{"formula": "rock-salt YS", "sg": "Fm-3m", "xc": "DFT (r2SCAN)", "minimum over directions of the phonon-limited resistivity ρ at 300 K (r2SCAN, with SOC correction if any) [micro-ohm cm]": 23.49, "density × phonon-limited electrical resistivity at 300 K [μΩ cm g/cm³]": 111.9}
{"formula": "orthorhombic TaTe₅", "sg": "Cmcm, no. 63", "xc": "r2SCAN+rVV10", "barrier height for layer gliding [meV/Å²]": 4.60, "barrier height for layer gliding (at the higher-barrier gap where there are two) [meV/Å²]": 4.60}
{"formula": "amorphous Co₇₈Zr₁₅B₇ (at.%)", "xc": "DFT (r2SCAN)", "remark": "a learned potential made the glass", "harmonic phonon specific heat at 500 K [J g⁻¹ K⁻¹]": 0.398, "harmonic phonon specific heat at 600 K [J g⁻¹ K⁻¹]": 0.402}
{"formula": "tetragonal Mn₂IrGa", "sg": "P4/mmm, no. 123", "xc": "DFT (r2SCAN)", "N(E_F) including spin-orbit coupling [per eV per atom]": 0.50}
{"formula": "Pd3Bi", "sg": "I4/mmm", "xc": "DFT (r2SCAN)", "Re(ε) at 633 nm": -3.9, "dielectric loss factor ε″ at 633 nm wavelength": 23}
{"formula": "La3YBi4", "sg": "Cmmm", "xc": "r2SCAN+rVV10", "ratio of absorption cross-section to particle volume for a small sphere suspended in water at wavelengths of 400 to 700 nm [μm²/μm³]": 11, "ratio of absorption cross-section to particle volume for a small sphere suspended in water at wavelengths of 700 to 1350 nm [μm²/μm³]": 4.5}
{"formula": "tetragonal Cs₂ReBr₂Cl₄", "sg": "I4/mmm, no. 139", "xc": "r2SCAN+rVV10", "Néel temperature T_N [K]": 25, "mean-field estimate of the ordering temperature [K]": 34, "Θ_CW [K]": -52, "magnon bandwidth W [meV]": 7.4, "spin-wave velocity along the fastest direction [km s⁻¹]": 5.7, "minimum spin-wave velocity [km s⁻¹]": 3.2}
{"formula": "tetragonal Sc₅MgAg₄", "sg": "P4/mmm, no. 123", "xc": "DFT (r2SCAN)", "450 nm reflectance [%]": 40, "550 nm reflectance [%]": 41, "633 nm reflectance [%]": 49, "650 nm reflectance [%]": 51}